a-Nb₉.₄Ti₈.₅Ta₈.₁La₅.₃O₆₈.₇
functional: r2SCAN with HSE06's shift
remark: a learned potential made the glass
calculated Tauc gap: 4.301 eV
optical constant n at 633 nm: 2.177

a-Ta₁₉.₃Ti₉.₃Hf₁.₅O₆₉.₉
functional: r2SCAN with HSE06's shift
remark: a learned potential made the glass
calculated Tauc gap: 4.38 eV
optical constant n at 633 nm: 2.164

a-Ti₁₀.₆Ba₉.₉Zr₈.₈Hf₇.₃O₆₃.₄
functional: r2SCAN with HSE06's shift
remark: a learned potential made the glass
calculated Tauc gap: 4.594 eV
optical constant n at 633 nm: 2.048

a-GeAsSe (atomic ratio Ge:As:Se = 43:17:40)
functional: r2SCAN with HSE06's shift
remark: a learned potential made the glass; this method failed a lab check: Tauc gap, between like materials
calculated Tauc gap: 0.834 eV